At the DFT-r2SCAN level, Ga3LaSrO7 in Cmm2 shows an elastic constant (C44) of 35.5 GPa, an elastic constant (C55) of 40.1 GPa and an elastic constant (C66) of 45.3 GPa.

At the DFT-r2SCAN level, Zn2Rh5Nb in I4/mmm shows an elastic constant (C11) of 362 GPa, an elastic constant (C12) of 144 GPa, an elastic constant (C13) of 188 GPa, an elastic constant (C33) of 284 GPa, an elastic constant (C44) of 149 GPa and an elastic constant (C66) of 132 GPa.

At the r2SCAN+U level, VZnSiO5 in P-1 shows an elastic constant (C45) of 14.3 GPa, an elastic constant (C46) of 1.4 GPa and an elastic constant (C56) of 19.9 GPa.

At the r2SCAN+rVV10 level, CuC4N10H10Cl2 in P-1 shows an elastic constant (C24) of -4.1 GPa, an elastic constant (C25) of 5.7 GPa, an elastic constant (C26) of -7.2 GPa, an elastic constant (C34) of -9.8 GPa, an elastic constant (C35) of -5.7 GPa and an elastic constant (C36) of 3.0 GPa.